{"formula": "C14H12Cl3N5Os", "sg": "C2/c", "xc": "r2SCAN+rVV10", "electron effective mass along [10−1] [m_e]": 0.95}
{"formula": "Pm-3m KMnF3(100) on F-43m InP(100)", "xc": "r2SCAN+rVV10 with HSE06 band edges", "barrier height for holes going from the film to the substrate [eV]": -1.20, "barrier height for electrons going from the substrate to the film [eV]": 2.50}
{"formula": "Ba5Sr12Ca intermetallic", "sg": "Cmmm", "xc": "r²SCAN", "average QTAIM charge of Ba [e]": 0.36, "average QTAIM charge of Sr [e]": -0.07, "average QTAIM charge of Ca [e]": -0.96}
{"formula": "scandium indium nitride (ScInN2)", "sg": "R3m", "case": "-0.5% isotropic strain within the (0001) plane", "xc": "r²SCAN", "E_strained − E_unstrained [meV/atom]": 0.762, "average in-plane stress (σ_xx + σ_yy)/2 (tensile > 0) [GPa]": -1.423}
{"formula": "Cs2Ce2SeS3", "sg": "P3m1", "xc": "r2SCAN+rVV10", "electron density-of-states effective mass [m_e]": 1.9, "effective DOS N_c (T = 300 K) [cm⁻³]": 6.3e+19, "splitting between the lowest CB and the next like-spin CB [eV]": 0.06, "energy of the opposite-spin conduction band minimum above the CBM [eV]": 0.01, "valence-band hole effective mass [m_e]": 39, "density of states effective mass of holes [m_e]": 16}
{"formula": "calcium palladium gallium silicide (Ca2Pd3Ga4Si)", "sg": "P-4m2", "xc": "r²SCAN", "real part of the dielectric function at 633 nm": -9.5, "imaginary part of the relative permittivity at 633 nm": 12}
{"formula": "BaMg2B2O6 (001) surface", "sg": "P-1", "case": "a half layer of Ba termination above O, from the bulk band edges", "xc": "r²SCAN", "VBM depth below vacuum [eV]": 4.27}
{"formula": "V2Sr2OF10", "sg": "Cmce", "xc": "r2SCAN+U", "V_zz(O) [×10²¹ V/m²]": -3.30, "EFG asymmetry parameter η at the O site": 0.13, "magnitude of C_Q(O) [MHz]": 2.04, "maximum oxygen nuclear quadrupole resonance (NQR) frequency [MHz]": 0.611}
{"formula": "Mg3Au4In7 intermetallic", "sg": "C2/m", "xc": "r²SCAN", "unscreened plasma frequency [eV]": 5.82, "√⟨v_F²⟩ [×10⁵ m/s]": 9.30, "product of resistivity and mean free path [×10⁻¹⁶ Ω m²]": 14.3, "ħω_p,min [eV]": 5.32, "highest plasma frequency ω_p in any direction [eV]": 6.17, "product of bulk resistivity and mean free path (ρ_0λ) along the optimal axis [×10⁻¹⁶ Ω m²]": 13.1}
{"formula": "RhTeBr", "case": "neutral Te vacancy in a sheet, 36-atom cell", "xc": "r²SCAN", "remark": "doubtful", "WF [eV]": 5.75}
{"formula": "C7H5BrN2S", "sg": "P-1", "xc": "r2SCAN+rVV10", "m_h* at 16° from [1−10] [m_e]": 3.3, "m_h* at 10° from [101] [m_e]": 9.8, "m_h* at 15° from [110] [m_e]": 23}
{"formula": "Cu5Au5Zn2 intermetallic", "sg": "C2/m", "xc": "r²SCAN", "reflectance at a wavelength of 450 nm [%]": 49, "reflectance at a wavelength of 550 nm [%]": 68, "reflectance at a wavelength of 633 nm [%]": 81, "reflectance at a wavelength of 650 nm [%]": 83}
{"formula": "bismuth manganese selenide (BiMnSe3)", "sg": "P21/m", "xc": "r2SCAN+rVV10", "average QTAIM charge of Bi [e]": 1.11, "average QTAIM charge of Mn [e]": 1.19, "average QTAIM charge of Se [e]": -0.77}
{"formula": "Sc2Pd2Ga intermetallic", "sg": "C2/c", "xc": "r²SCAN", "ε_2^inter(3 eV)": 11, "ε_2^inter(5 eV)": 8.9}
{"formula": "yttrium chloride (YCl3)", "sg": "C2/m", "xc": "r2SCAN+D4", "formation energy from the elements [eV/atom]": -2.67, "experiment": "formation enthalpy -982 kJ/mol (298 K)"}
{"formula": "barium manganese oxide (Ba2Mn2O5)", "sg": "P1", "xc": "r²SCAN", "net magnetization [μ_B/atom]": 0.00}